Calculated properties

ScNi9In2 (R-3m) was studied in r²SCAN, where its electrons per atom (filled shells, Sc 3d) equals 1.9, its band centre from the Fermi level (filled shells, Sc 3d) equals -2.48 eV, its electrons per atom (filled shells, Ni 3d) equals 8.9, its band centre from the Fermi level (filled shells, Ni 3d) equals -2.00 eV, its electrons per atom (filled shells, In 5s) equals 1.2 and its band centre from the Fermi level (filled shells, In 5s) equals -6.62 eV.
Within r²SCAN, Sc6PtAl5 (Cmmm) is found to have a resistivity times mean free path along worst axis of 34.1 ×10⁻¹⁶ Ω m².
Within r²SCAN, NbPt8Al2 (C2/m) is found to have an absorption of a small sphere in water (400 to 700 nm) of 9.7 μm²/μm³ and an absorption of a small sphere in water (700 to 1350 nm) of 4.0 μm²/μm³.
Within r²SCAN, ordered Hf0.25Ti0.75N (Pm-3m) is found to have a phonon-limited resistivity at 300 K along the best direction in r2SCAN of 20.90 μΩ cm, a ratio of the highest to the lowest resistivity by direction in r2SCAN of 1.00, a phonon-limited resistivity at 77 K by Ziman's formula in r2SCAN of 2.13 μΩ cm, a rise of the phonon-limited resistivity with temperature at 300 K in r2SCAN of 0.410 % per K, a Drude lifetime of the electrons at 300 K in r2SCAN of 4.0 fs and a plasma energy in r2SCAN of 7.64 eV.
Within r²SCAN, Pb2Hg2S3Te (R3m) is found to have a formation energy of -0.3 eV/atom.
wurtzite SiGe (P63mc) was studied in MS2, where its volume equals 21 Å³/atom.
Holes in BaAlSiH (P3m1) was studied in HSE06 + spin-orbit coupling, where its Seebeck coefficient at 300 K (doping 1e+18 per cm³) equals 503 μV/K, its Seebeck coefficient at 300 K (doping 1e+19 per cm³) equals 308 μV/K, its Seebeck coefficient at 300 K (doping 1e+20 per cm³) equals 140 μV/K and its Seebeck coefficient at 300 K (doping 1e+21 per cm³) equals 61 μV/K.
Within r²SCAN, Hf3RhZn2 (P4/mmm) is found to have a volume of 18 Å³/atom.
Within r²SCAN+rVV10, the TiAl3-type NbGa3(101)/rhombohedral SrSn2As2(0001) interface is found to have a work of separation of 1.44 J/m², a shortest distance across of 2.70 Å and a contact potential of 0.739 eV.
Within r²SCAN, Mg5Ag12Al2 (C2/m) is found to have a plasma frequency of 5.24 eV, a rms Fermi velocity of 8.30 ×10⁵ m/s, a resistivity times mean free path of 15.7 ×10⁻¹⁶ Ω m², a lowest plasma frequency of 4.83 eV, a highest plasma frequency of 5.74 eV and a resistivity times mean free path along best axis of 13.4 ×10⁻¹⁶ Ω m².
Y6WO12 (R-3) (at 300 K) was studied in r²SCAN, where its frequency below which heat is carried (50%) equals 62 cm-1 and its frequency below which heat is carried (90%) equals 162 cm-1.
MgWO4 (C2/c) was studied in r²SCAN, where its field gradient Vzz (Mg) equals 4.13 ×10²¹ V/m², its field gradient's asymmetry (Mg) equals 0.62, its quadrupole coupling size (Mg) equals 19.8 MHz, its highest NQR line (Mg) equals 5.59 MHz, its field gradient Vzz (W) equals 25.4 ×10²¹ V/m² and its field gradient's asymmetry (W) equals 0.62.
Within HSE06, substitutional fluorine on the oxygen site in HfSnSi2O7 (C2) (site 4c at 0.14 0.19 0.26) (remark: further charges may be stable) is found to have a transition level above valence band (+1/-1) of 3.08 eV and a transition level below conduction band (+1/-1) of 1.08 eV.
NiPdP (P-62m) was studied in r²SCAN, where its plasma energy equals 4.0 eV, its root mean square Fermi speed equals 0.34 ×10⁶ m/s, its coupling weighted logarithmic mean phonon energy equals 13 meV, its coupling weighted root mean square phonon energy equals 19 meV, its lambda times mean square phonon energy equals 220 meV² and its phonon energy below which half of lambda lies equals 12 meV.
InGa5Al2Sb8 (R3m) was studied in PBEsol, where its lowest optical phonon at the zone centre (negative if imaginary) equals 21.81 cm⁻¹, its mean lattice thermal conductivity at 300 K equals 12.65 W/(m K), its lattice thermal conductivity across the c axis at 300 K equals 14.33 W/(m K), its lattice thermal conductivity along the c axis at 300 K equals 9.277 W/(m K) and its mean lattice thermal conductivity at 300 K with a single isotope of each element equals 12.82 W/(m K).
C4H5F3O3 (P-1) (at 4.5 GPa) was studied in TPSSh, where its theoretical band gap equals 6.1 eV.
dolomite-type CaSn(BO3)2 was studied in r²SCAN, where its shear modulus equals 64 GPa and its Young's modulus equals 165 GPa.
Within r²SCAN shifted to the HSE06 gap, CsTlW2O8 (P-3m1) is found to have a refractive index at long wavelengths of 1.75, an electronic permittivity of 3.06, a refractive index at 589 nm of 1.78, a birefringence at long wavelengths of 0.027, a birefringence at 589 nm of 0.028 and a Abbe number of 36.
Within r²SCAN, MgGa2O4 (P4122) is found to have a largest Pockels coefficient of 0.02 pm/V, a largest n3r of 0.14 pm/V and a largest n3r over the permittivity along the field of 0.02 pm/V.
A hydrogen interstitial in SrMgZnF6 (P-31c) (in the growth that favours it most) was studied in r²SCAN with HSE06 band edges, where its formation energy with Fermi level at valence band top (charge +1) equals -2.95 eV, its formation energy with Fermi level at valence band top (charge 0) equals 3.23 eV and its formation energy with Fermi level at valence band top (charge -1) equals 7.76 eV.
In3Al2BP6 (P3m1) (at 1.5 GPa) was studied in HSE06 (remark: doubtful: the run may have ended in a false, metastable or unconverged electronic or spin state), where its theoretical band gap equals 0.6 eV.
Within r²SCAN+rVV10, the hexagonal BN(0001)/rhombohedral MgCN2(01-12) interface is found to have a work of separation of 0.327 J/m², a shortest distance across of 3.07 Å and an interface dipole of -0.118 eV.
Within r²SCAN, MgPdAu2 (I-4m2) is found to have a states at the Fermi level of 0.23 per eV per atom.
Within r²SCAN, V4ZnAlN2 (P-6m2) is found to have a log moment slope with log volume of 3.56 and a hydrostatic bulk modulus of 171 GPa.